Computed values

| Compound | Symmetry | Functional | Result |
|---|---|---|---|
| Nd2Cu(SO4)2(TeO3)2 | P-1 | r²SCAN+U | average QTAIM atomic volume of Nd 16.3 Å3; average QTAIM atomic volume of Cu 9.0 Å3; average QTAIM atomic volume of Te 18.5 Å3; average QTAIM atomic volume of S 3.6 Å3; average QTAIM atomic volume of O 15.1 Å3 |
| HfTi₂SnC | P4/mmm, tetragonal | r2SCAN meta-GGA | average Bader charge of Hf 1.39 e; average Bader charge of Ti 1.24 e; average Bader charge of Sn -1.57 e; average Bader charge of C -2.30 e |